Computed values

Zn3CoFe8O16 in P-4m2 by r2SCAN+U -> cell volume 301.8 Å³, number of atoms in the cell 28
W₂Ba₃O₉ in Cm, monoclinic by r2SCAN -> cell volume 399.3 Å³, number of formula units Z 2, volume per atom 14.26 Å³
Ti₂LaKO₆ in I4̄2m, tetragonal by PBEsol+U -> cell volume 238.0 Å³, number of atoms in the cell 20, volume per atom 11.90 Å³
PbMgS2 in R-3m by LDA -> unit-cell volume (hexagonal axes) 250.4 Å³, number of formula units Z 3
TcLi₂F₆ in P3̄m1, trigonal by WC -> unit-cell volume 152.8 Å³, number of formula units Z 1, volume per atom 16.98 Å³
tetragonal VLaO₄ by PET-OMat-S (machine-learned potential) -> volume of the unit cell 374.6 Å³, number of atoms in the cell 24
P₄O₈ in C2/c, monoclinic by r2SCAN+rVV10 -> unit cell volume (48 atoms) 631.2 Å³, volume per atom 13.15 Å³
In₆Se₇ in P2₁/m, monoclinic by r2SCAN -> unit-cell volume 686.1 Å³, number of formula units Z 2, volume per atom 26.39 Å³
LaLiSbAs in P4/nmm, tetragonal by PBE -> cell volume (Z = 2) 193.1 Å³, volume per atom 24.14 Å³
BeSrSi in P6̄m2, hexagonal by r2SCAN -> cell volume V (Z = 1) 64.80 Å³
PbZn5S6 in P3m1 by PBEsol -> cell volume (Z = 1) 252.9 Å³
Au2In in I4/mmm by LAK -> unit cell volume 129.0 Å³, number of atoms in the cell 6